Computed values

At the DFT (PBEsol) level, MnCoZn2 (space group I4/mmm) (at 3 GPa) shows a volumetric strain of -1.979 %.
According to r2SCAN meta-GGA, tetragonal InO (space group I4/mmm) (under an applied pressure of 2 GPa) has a volumetric strain of -1.959 %.
At the r²SCAN+D3(BJ) level, rhombohedral ordered GaTe0.5S0.5 (space group R3m) (under an applied pressure of 2 GPa) shows a volumetric strain of -5.504 %.
According to DFT (PBEsol), rhombohedral Cu3NiCo4 (space group R-3m) (under an applied pressure of 2.5 GPa) has a volumetric strain of -1.187 %.
At the HSE06+D3 level, rhombohedral CS14 (space group R-3m) (under an applied pressure of 1.5 GPa) shows a volumetric strain of -14.07 %.
According to HSE06 hybrid DFT, rhombohedral ordered Cs0.5K0.5Br (space group R-3m) (under an applied pressure of 3 GPa) has a volumetric strain of -15.08 %.
According to r2SCAN meta-GGA, trigonal Ag7Cu2 (space group P-31m) (under an applied pressure of 12 GPa) has a volumetric strain of -8.172 %.
At the r2SCAN meta-GGA level, tetragonal Cu8Ru (space group I4/mmm) (under an applied pressure of 6 GPa) shows a volumetric strain of -3.099 %.
According to r2SCAN meta-GGA, ordered Hf0.5Zr0.5O2 (space group I-4m2) (under an applied pressure of 10 GPa) has a volumetric strain of -4.694 %.
According to r²SCAN+D3(BJ), rhombohedral Bi2SbGaS6 (space group R3m) (under an applied pressure of 1.5 GPa) has a volumetric strain of -3.772 %.
According to HSE06 hybrid DFT, tetragonal AlHg2AgTe4 (space group I-42m) (under an applied pressure of 1.5 GPa) has a volumetric strain of -3.191 %.
At the r2SCAN meta-GGA level, WGeO4 (space group P4/mmm) (at 6 GPa) shows a volumetric strain of -2.376 %.